NaZn3 (space group Pm-3m)
functional: r2SCAN
cell volume (4 atoms): 68.70 Å³

Al5Ge3 (space group Cmmm)
functional: PBEsol
unit cell volume: 270.9 Å³
number of atoms in the cell: 16

AlB2-type B2Sc
functional: PBE
cell volume: 30.05 Å³
number of formula units Z: 1

BiInZr (space group P4/nmm)
functional: r2SCAN+rVV10
volume of the conventional unit cell: 148.9 Å³
number of atoms in the cell: 6

delta-CsI3Sn
functional: PBEsol
unit cell volume: 856.1 Å³
number of atoms in the cell: 20

MoNTi3 (space group Pm-3m)
functional: r2SCAN
cell volume V (Z = 1): 69.80 Å³
volume per atom: 13.96 Å³

BaCu3O4 (space group Cmmm)
functional: PBEsol
remark: doubtful
volume of the conventional unit cell (16 atoms): 235.3 Å³

SrAuBi (space group P63/mmc)
functional: LDA
volume of the conventional unit cell (Z = 2): 167.5 Å³
volume per atom: 27.92 Å³

zinc-blende InP
functional: MACE-MPA-0+D3(BJ) (machine-learned potential)
cell volume V (Z = 4): 207.7 Å³

Re2SSe7W2 (space group P3m1)
functional: LDA
unit cell volume: 226.5 Å³
number of atoms in the cell: 12

NbP2Ta (space group Imm2)
functional: PW91
volume of the unit cell (8 atoms): 128.4 Å³

Mo2SiZr2 (space group P2_1/m)
functional: r2SCAN
volume of the conventional unit cell (20 atoms): 354.2 Å³